Calculated properties

cubic OsIr₇Al₈ (space group Pm-3m), spin-orbit: if heavy | derived from the Boltzmann equation for a metal (on r²SCAN's electron-phonon coupling, with PBEsol's spin-orbit correction) | κ_el(300 K) 318 W/m·K